DFT results

orthorhombic NbWB (space group Cmcm, No. 63) by r²SCAN → abs. cross section per particle volume (small sphere in water, 400–700 nm) 11 μm²/μm³, abs. cross section per particle volume (small sphere in water, 700–1350 nm) 4.5 μm²/μm³
Nb4Co5As5 (space group I-4) by r2SCAN shifted to the HSE06 gap → refractive index n (λ → ∞) 4.11, high-frequency relative permittivity 16.9, index of refraction n for 589 nm light 5.35, long-wavelength birefringence 0.014, refractive-index anisotropy at 589 nm 0.124, direct absorption edge (α = 1 μm⁻¹) 1.95 eV